According to r2SCAN+rVV10 shifted to the HSE06 gap, K$_3$Ce$_2$TiSe$_6$ [#12] has a static index of refraction (electronic only) of 2.20, a high-frequency relative permittivity of 4.82, an optical constant n at 589 nm of 2.35, a double refraction at long wavelengths of 0.169, a birefringence value (Δn) at λ = 589 nm of 0.252 and a direct absorption edge (α = 1 μm⁻¹) of 2.25 eV. At the r2SCAN level, α-BaAl$_2$Ge$_2$ shows an incompressibility of 58 GPa. According to r2SCAN+rVV10, LiAlTe2 [I-42d] has an energy offset between the first and second valence bands of 0.11 eV. According to r2SCAN, MnPtSi [P-6m2] has an avg. Im ε$_{inter}$ for λ from 800 to 2500 nm of 16. At the r2SCAN+rVV10 level, an YAg (100) [Pm$\bar{3}$m]/ZnCr$_2$O$_4$ (100) [Fd$\bar{3}$m] stack (remark: this method failed a lab check: work of separation) shows an interfacial work of separation of 3.98 J/m². At the HISS+SOC level, ZnGeP2 [P-4m2] shows a calculated band gap of 1.25 eV. When ZnGeP2 (I-42d) is measured, the band gap is 2.1 eV (single crystal, 300 K). At the PBEsol level, Co$_2$ZnSn$_4$ [#166] shows an electronic density of states near the Fermi level (within about 0.2 eV) of 0.498 states/eV per atom, a Hill-averaged shear modulus G$_H$ of 47.98 GPa, a Young's modulus (Voigt–Reuss–Hill average) of 123.8 GPa, a second-order elastic constant C$_{11}$ of 159.1 GPa, a second-order elastic constant C$_{12}$ of 68.49 GPa and a second-order elastic constant C$_{13}$ of 62.30 GPa. At the r2SCAN level, Ta on the Hf site in HfRu$_3$C [#221] (1 in 8) shows a substitutional energy of 1.13 eV. According to r2SCAN+rVV10, VTeS [#156] has a calculated SOC-corrected band gap of 0.00 eV. According to r2SCAN, the (023) surface of AlTi2O5 [Cmcm] (ending in O over 2 O) has an atom-projected moment m of the Ti atoms closest to the surface of 0.22 Bohr magnetons. According to HSE06, Ti$_3$GeC$_2$ MAX phase has a calculated band gap of 0.00 eV. In experiments on Ti3GeC2 (P63/mmc), the band gap is 0 eV (MAX phase, a metal, no gap). At the r2SCAN+U level, PbYPuO$_6$ [#163] shows an energy above the ground-state hull of 199 meV atom⁻¹ and a volumetric mass density of 7.31 g/cm^3. At the r2SCAN+rVV10 level, Mn$_3$AsPo$_2$ [#139] shows a largest site-resolved magnetic moment of 4.27 Bohr magnetons, a spontaneous magnetization of 0.00 T and an energetic preference for ferromagnetism over the lowest-lying alternative ordering of -321 meV per magnetic atom. At the r2SCAN level, BaIn$_6$Sn$_2$ [#123] shows a product of resistivity and electron mean free path along the least favourable axis of 19.3 ×10⁻¹⁶ Ω m². According to r2SCAN with spin–orbit coupling, holes in CsNa$_3$P$_4$O$_{12}$·4H$_2$O [#44] (remark: The holes are so heavy that they may hop rather than move in bands, which the calculation assumes) has a largest ratio of power factor to scattering time at 300 K of 3.4 ×10¹⁰ W/(m K² s), a largest ratio of power factor to scattering time at 600 K of 3.1 ×10¹⁰ W/(m K² s) and a largest ratio of power factor to scattering time at 900 K of 3.1 ×10¹⁰ W/(m K² s). According to PBEsol, HgCu$_5$ [#123] has a lowest zone-center optical phonon frequency (negative if imaginary) of 73.66 1/cm. According to RPBE, seligmannite (PbCuAsS$_3$) has a calculated smallest direct gap of 0.90 eV. In the lab, it shows a band gap of 1.31 eV (orthorhombic). At the r2SCAN+U level, K$_2$Fe(SO$_4$)$_2$·2H$_2$O [#2] shows a stiffness matrix element C$_{11}$ of 62.4 GPa, a stiffness matrix element C$_{12}$ of 19.6 GPa, a stiffness matrix element C$_{13}$ of 41.7 GPa, a stiffness matrix element C$_{22}$ of 62.1 GPa, a stiffness matrix element C$_{23}$ of 19.6 GPa and a stiffness matrix element C$_{33}$ of 86.5 GPa. According to PET-OMat-S (machine-learned potential), NaLi2LaBi2 [P-3m1] has a lowest zone-center optical phonon frequency (negative if imaginary) of 62.39 1/cm, a lattice thermal conductivity (κ$_{xx}$ + κ$_{yy}$ + κ$_{zz}$)/3 at 300 K of 2.223 W m-1 K-1, a 300 K lattice thermal conductivity (LTC) transverse to the c axis of 2.532 W m-1 K-1, a c-axis κ$_{lat}$ at 300 K of 1.605 W m-1 K-1 and an average κ$_L$ at 300 K (isotopically pure) of 2.234 W m-1 K-1. At the PET-OMat-S (machine-learned potential) level, Ti$_3$Zn$_2$Ga [#123] (+0.75% biaxial strain in the (001) plane) (remark: without LO-TO splitting) shows a highest optical phonon frequency at Γ of 248 1/cm. At the MS-B86bl level, CuAg$_4$In$_3$ [#187] (remark: doubtful: it includes the strain energy of another functional's geometry) shows a formation enthalpy of 0.11 eV per atom. At the HSE06 level, the (1 1 0) Z-phase NbCrN surface (6.4 Å film) shows an electronic density of states near the Fermi level (within about 0.2 eV) of 0.313 states/eV per atom. At the HSE06 level, Ag2TlPO4 [I-42m] (remark: doubtful) shows a lowest zone-center optical phonon frequency (negative if imaginary) of 32.04 1/cm. According to r2SCAN+rVV10, LaCuTeSe [#156] has a formation enthalpy of -1.31 eV per atom.